| formula | space group | method | unit cell volume [Å³] | number of formula units Z | volume per atom [Å³] |
|---|---|---|---|---|---|
| monoclinic GdTeO₃F | P2₁/m | r2SCAN | 220.2 | 2 | 18.35 |